First-principles data

We ran r2SCAN on LiBaAs [P63/mmc] and found that its volume of the unit cell is 163.7 Å³ and its number of atoms in the cell is 6. When Li5Pd2As [P4/mmm] is calculated with r2SCAN, the volume of the unit cell (8 atoms) is 109.8 Å³. When V6GaSi [Pm-3] is calculated with PBEsol, the volume of the unit cell is 102.8 Å³, the number of formula units Z is 1 and the volume per atom is 12.85 Å³. We ran PBE on half-Heusler ScPtSb [F-43m] and found that its volume of the unit cell (Z = 4) is 260.4 Å³ and its volume per atom is 21.70 Å³. When ScPdGe [P-62m] is calculated with r2SCAN, the volume of the unit cell is 153.8 Å³ and the number of formula units Z is 3. When CoNi4Si10 [I4/m] is calculated with PET-OMat-S (machine-learned potential), the volume of the unit cell (30 atoms) is 394.2 Å³. When LaCoZnGa2 [I-4m2] is calculated with HSEsol, the volume of the unit cell is 187.6 Å³ and the number of formula units Z is 2. We ran r²SCAN+D3(BJ) on TiWSSe3 [P3m1] and found that its volume of the unit cell is 123.1 Å³, its number of atoms in the cell is 6 and its volume per atom is 20.51 Å³. We ran r2SCAN on antiperovskite Co3MgC (remark: doubtful: the cell isn't fully relaxed) and found that its volume of the unit cell (5 atoms) is 55.18 Å³. When Ba3Te [R-3m] is calculated with r²SCAN+rVV10, the volume of the unit cell (hexagonal axes) is 699.6 Å³ and the number of formula units Z is 3. When PbSnBr6 [P312] is calculated with r²SCAN+D3(BJ), the volume of the unit cell is 287.6 Å³ and the number of atoms in the cell is 8. We ran r2SCAN on ScTa2Al4 [I4/mmm] and found that its volume of the unit cell (14 atoms) is 247.0 Å³. When Cu2TiSe2Te [Imm2] is calculated with r²SCAN+rVV10, the volume of the unit cell is 276.6 Å³ and the number of atoms in the cell is 12. When TlAlCl4 [I41/a] is calculated with r²SCAN+rVV10, the volume of the unit cell is 679.7 Å³ and the number of formula units Z is 4. When Ge5C3 [P-43m] is calculated with LDA, the volume of the unit cell is 114.1 Å³ and the number of formula units Z is 1. When In2Ga2As3Sb [P3m1] is calculated with r²SCAN+D3(BJ)+SOC, the volume of the unit cell (8 atoms) is 214.0 Å³ and the volume per atom is 26.75 Å³. When Cu2Se [P-3m1] is calculated with PBEsol, the volume of the unit cell (6 atoms) is 97.02 Å³. We ran r2SCAN on Pm2AuZn [P4/mmm] and found that its volume of the unit cell is 97.48 Å³ and its number of formula units Z is 1. We ran PBE on Sr2CdGaBi4 [I-4m2] and found that its volume of the unit cell (16 atoms) is 499.7 Å³ and its volume per atom is 31.23 Å³. When Zr2CSi [Pmmn] is calculated with PBE, the volume of the unit cell (Z = 2) is 130.1 Å³. When CdHgSTe [R3m] is calculated with PET-OMAD-S (machine-learned potential), the volume of the unit cell (hexagonal axes) is 355.1 Å³ and the number of atoms in the cell is 12. We ran PET-MAD-S 1.6 (machine-learned potential) on TaNb3As2Bi2 [Cm] and found that its volume of the unit cell (16 atoms) is 321.6 Å³. When Pb5In3 [P3m1] is calculated with PBEsol, the volume of the unit cell is 225.4 Å³ and the number of formula units Z is 1. We ran PW91 on WP [P-6m2] and found that its volume of the unit cell is 29.45 Å³ and its number of atoms in the cell is 2.